Calculated properties

When AgP$_2$S$_6$Y (space group P$\bar{3}$1c) is calculated with hybrid DFT (HSE06), the computed bandgap in the monolayer limit is 3.23 eV.
We ran hybrid DFT (HSE06) on Sb2Te2S (space group R-3m) and found that its computed bandgap in the monolayer limit is 1.15 eV.
When Eu(NH3)2(BH4)2 (space group Pbcn) is calculated with hybrid DFT (HSE06), the computed bandgap in the monolayer limit is 2.77 eV.
When Tl$_2$PbS$_2$ (thallium lead sulfide) (space group P$\bar{3}$m1) is calculated with hybrid DFT (HSE06), the computed bandgap in the monolayer limit is 1.39 eV.